Calculated properties

* perovskite CsCaH3 (space group Pm-3m), at 300 K: DFT (r2SCAN) median MFP of heat-carrying phonons 27 nm, median speed of heat-carrying phonons 2.5 km s⁻¹, median τ_ph (heat carriers) 9.7 ps
* rocksalt ScS (space group Fm-3m), T = 300 K: DFT (r2SCAN) median MFP of heat-carrying phonons 320 nm, median speed of heat-carrying phonons 4.1 km s⁻¹, median τ_ph (heat carriers) 75 ps
* SrTiN2 (space group P4/nmm), at 600 K: DFT (r2SCAN) median MFP of heat-carrying phonons 9.9 nm, median speed of heat-carrying phonons 3.3 km s⁻¹, median τ_ph (heat carriers) 3.8 ps
* Li4PbO4 (space group Cmcm), T = 300 K: DFT (r2SCAN) median MFP of heat-carrying phonons 96 nm, median speed of heat-carrying phonons 2.6 km s⁻¹, median τ_ph (heat carriers) 35 ps
* MgScInS4 (space group Imma), T = 600 K: DFT (r2SCAN) median MFP of heat-carrying phonons 56 nm, median speed of heat-carrying phonons 3.1 km s⁻¹, median τ_ph (heat carriers) 17 ps
* BaZn3Sn4O12 (space group Im-3), T = 300 K: DFT (r2SCAN) median MFP of heat-carrying phonons 27 nm, median speed of heat-carrying phonons 2.9 km s⁻¹, median τ_ph (heat carriers) 7.9 ps
* AgCu2TaS4 (space group P-42m), at 300 K: DFT (r2SCAN) median MFP of heat-carrying phonons 130 nm, median speed of heat-carrying phonons 1.8 km s⁻¹, median τ_ph (heat carriers) 54 ps
* CuTa2O6 (space group P-1), T = 300 K: DFT (r2SCAN) median MFP of heat-carrying phonons 41 nm, median speed of heat-carrying phonons 2.6 km s⁻¹, median τ_ph (heat carriers) 15 ps